DFT results

[r2SCAN+rVV10] Cs2Cu2NpSe4 (C2/m): Cu–Se nearest-neighbor distance = 2.44 angstrom, Np–Se nearest-neighbor distance = 2.81 angstrom, Cs–Se nearest-neighbor distance = 3.52 angstrom